Computed values

Ti2CAs in R-3m, rhombohedral | LDA | cell volume V (hexagonal axes): 153.0 Å³ | number of formula units Z: 3 | volume per atom: 12.75 Å³
UCu2Si2 in P4/nmm | PET-OMat-S (machine-learned potential) | cell volume V (10 atoms): 157.6 Å³ | volume per atom: 15.76 Å³
Ag4PbGeSe2Te4 in Cm, monoclinic | PET-MAD-S 1.6 (machine-learned potential) | cell volume V: 705.5 Å³ | number of formula units Z: 2
ZnHg5Se4Te2 in P3m1, trigonal | r²SCAN | cell volume V (12 atoms): 364.4 Å³